Q: What does r2SCAN+rVV10 give for parascandolaite (KMgF3)?
A: The cell volume is 62.20 Å³ and the number of atoms in the cell is 5.

Q: What does r2SCAN+SOC give for CaYAl2Si2 (C2/m, No. 12)?
A: The unit-cell volume is 254.8 Å³ and the number of formula units Z is 2.

Task: estimate the r2SCAN+rVV10 result for MoAu5P4 (P21/m, No. 11).
Answer: volume of the unit cell (40 atoms) 737.6 Å³

Q: What does vdW-DF give for La2IrAg (R3m, No. 160)?
A: The unit cell volume (hexagonal axes) is 368.6 Å³ and the number of atoms in the cell is 12.

Task: estimate the PBE result for YCoSn (Pnma, No. 62).
Answer: unit cell volume (12 atoms) 245.0 Å³

Task: estimate the r2SCAN result for ScCo2Zn10 (Cmcm, No. 63).
Answer: unit cell volume (52 atoms) 732.7 Å³

Q: What does PET-MAD-S 1.6 (machine-learned potential) give for HfZrTi2Ir4Si4 (Pm, No. 6)?
A: The unit cell volume is 182.6 Å³, the number of formula units Z is 1 and the volume per atom is 15.22 Å³.

Task: estimate the PBE result for CsYTe3O8 (R-3).
Answer: cell volume (hexagonal axes) 1422 Å³ and number of atoms in the cell 78

Q: What does PBE give for Ga2S3 (R-3c, No. 167)?
A: The unit-cell volume (hexagonal axes, Z = 6) is 561.8 Å³ and the volume per atom is 18.73 Å³.

Task: estimate the r2SCAN result for PtAg5 (P-3m1, No. 164).
Answer: cell volume 100.6 Å³, number of formula units Z 1 and volume per atom 16.77 Å³

Task: estimate the GFN1-xTB (tight binding) result for GeSi4C4Sn (Imm2, No. 44).
Answer: unit cell volume 264.6 Å³ and number of formula units Z 2

Task: estimate the rev-vdW-DF2 result for Nb2PtS2Se4 (P3m1).
Answer: volume of the unit cell 188.0 Å³ and number of formula units Z 1

Task: estimate the r2SCAN result for Sr2AgAl (P4/mmm, No. 123).
Answer: cell volume V (Z = 1) 121.3 Å³ and volume per atom 30.33 Å³

Q: What does PBEsol give for Ca3TaTi2O9 (P-3m1, No. 164)?
A: The unit cell volume is 176.4 Å³ and the number of formula units Z is 1.

Q: What does r2SCAN give for ScIn3N4 (Pm, No. 6)?
A: The cell volume is 122.8 Å³, the number of formula units Z is 1 and the volume per atom is 15.35 Å³.

Task: estimate the r2SCAN result for rock salt LiI.
Answer: volume of the unit cell 218.5 Å³, number of atoms in the cell 8 and volume per atom 27.31 Å³